* Li4BaSn4Te7 (P-3m1): r²SCAN calculated lowest direct bandgap 1.00 eV
* Cs2HfTe2Se (Cmc21): HSE06 calculated lowest direct bandgap 1.93 eV
* ordered PIBr (P-1): HSE06 calculated lowest direct bandgap 2.87 eV
* Gd2Th5O13 (P1): r²SCAN calculated lowest direct bandgap 4.15 eV
* PbSnF4 (Pmmn): HSE06 calculated lowest direct bandgap 4.49 eV [experimental value: PbSnF4 (fluorite, Fm-3m): band gap 3.5 eV (quenched to room temperature)]
* Fe2Se3 (C2/m): r²SCAN calculated lowest direct bandgap 0.75 eV
* Li7NbO6 (P1): r²SCAN calculated lowest direct bandgap 4.50 eV
* wurtzite-derived Mg2SbN3: HSE06 calculated lowest direct bandgap 2.01 eV
* LiAlH4 (I41/a): HSE06 calculated lowest direct bandgap 5.08 eV
* AcAlF6 (R-3): HSE06 calculated lowest direct bandgap 10.24 eV
* LiGaH4 (I41/a): HSE06 calculated lowest direct bandgap 4.88 eV
* SI2O6 (C2/c): HSE06 calculated lowest direct bandgap 3.23 eV
* CdS (P3m1): HSE06+D3 calculated lowest direct bandgap 2.07 eV, crystallographic density Dx 5.01 g cm⁻³ [experimental value: CdS (P63mc): band gap 2.4 eV (bulk); CdS (hexagonal, P63mc): density 4.82 g/cm³ (298 K)]
* Ca2AuAs (Fm-3m): HSE06 calculated lowest direct bandgap 0.38 eV
* BaAg2F8 (I422): HSE06 calculated lowest direct bandgap 3.88 eV
* KNa2BP2 (Pnnm): r²SCAN+rVV10 calculated lowest direct bandgap 2.32 eV
* HfZrCl8 (P2): PBE calculated lowest direct bandgap 3.78 eV
* SrNi3O6 (Cmcm): r²SCAN+rVV10 calculated lowest direct bandgap 0.65 eV
* K2FeVS4 (P4222): r²SCAN calculated lowest direct bandgap 0.91 eV
* VO2F (Cc): HSE06 calculated lowest direct bandgap 2.94 eV
* Fr2PdCl4 (I4/mmm): HSEsol calculated lowest direct bandgap 3.51 eV, crystallographic density Dx 4.27 g cm⁻³, energy relative to competing phases -34 meV atom⁻¹
* LiBaSb (P-6m2): PBE calculated lowest direct bandgap 0.71 eV
* Zn5Sb2Br4 (C2): HSE06 calculated lowest direct bandgap 1.99 eV
* Lu3ScO6 (R-3): HSE06 calculated lowest direct bandgap 5.92 eV, crystallographic density Dx 8.22 g cm⁻³, energy relative to competing phases -5 meV atom⁻¹